P63/mmc Cr2AlC(0001) on P63/mmc Ti3Al(0001)
functional: r2SCAN+rVV10
work of separation: 5.47 J m-2
minimum interfacial distance: 2.70 Å
contact potential difference Φ(film) − Φ(substrate): 0.319 eV

TiAu3In2 (No. 123)
functional: HSE06
N(E) within ~0.2 eV of EF: 0.317 states/eV per atom
spin polarization around the Fermi energy: 19.15 %
largest single-site spin moment (m_max): 0.849 μ_B

CaIn2P2 (P63/mmc), (21-30) surface
functional: r2SCAN+rVV10
surface energy γ: 0.99 J m-2

In3AlN4 (No. 8), V_Al center
functional: r2SCAN with HSE06 band edges
remark: further charges may be stable
(+3/+1) level relative to the valence band maximum: 0.53 eV
(+3/+1) level's depth below the conduction band minimum: 0.88 eV
(+1/-1) level relative to the valence band maximum: 1.35 eV
(+1/-1) level's depth below the conduction band minimum: 0.06 eV

Si3N4(0001) (α-silicon nitride type)/Ir(111) interface
functional: r2SCAN+rVV10
interfacial spacing d: 2.03 Å

BaRuPF (P4/nmm), +2% uniaxial strain along [100]
functional: PBEsol
N(E) within ~0.2 eV of EF: 0.310 states/eV per atom
strain energy Es: 2.817 meV per atom
σ (uniaxial, tension positive): 2.334 GPa

NaPm(SO4)2 (P21/m)
functional: r2SCAN
S–O nearest-neighbor distance: 1.45 Å
Na–O nearest-neighbor distance: 2.35 Å
Pm–O nearest-neighbor distance: 2.35 Å

rock-salt TaC
functional: r2SCAN
average linear thermal expansion coefficient at 300 K: 6.0 10⁻⁶/K
average linear CTE (300–1000 K): 7.1 10⁻⁶/K
coefficient of thermal expansion at 300 K in the full quasiharmonic approximation: 6.2 10⁻⁶/K
Grüneisen parameter γ at 300 K: 2.14
thermal pressure coefficient at 300 K: 6.0 MPa/K
ZPE-induced relative change in equilibrium volume: 0.52 % of volume
measured: linear thermal expansion coefficient 6.6 10⁻⁶/K (293 to 1273 K)

Ni2RuPt (No. 119)
functional: r2SCAN
Weiss constant θ: 141 K

o-P2O5, V_O center, site 16b at 0.08 0.31 0.02
functional: r2SCAN with HSE06 band edges
remark: further charges may be stable
0–0 transition energy for electron capture starting from charge state +2: 5.20 eV
lattice reorganization energy λ (e⁻ capture, initial q = +2): 3.07 eV
⟨ħω⟩ (e⁻ capture, initial q = +2): 44 meV
lower bound to the Huang-Rhys S factor for electron capture at a centre in charge state +2: 69.4
classical nonradiative multiphonon (NMP) barrier for electron capture in charge state +2: 0.37 eV
emission peak energy for radiative electron capture in charge state +2: 2.12 eV

Nb5AlAs2 (I4/mcm)
functional: r2SCAN
mean imaginary dielectric constant ε₂ due to interband transitions at wavelengths of 800 to 2500 nm: 46

glassy SiBOxNy (Si:B = 65:35, O:N = 35:65)
functional: r2SCAN+rVV10
remark: a learned potential made the glass
longitudinal sound velocity vl: 8.49 km s⁻¹
shear wave speed: 4.87 km s⁻¹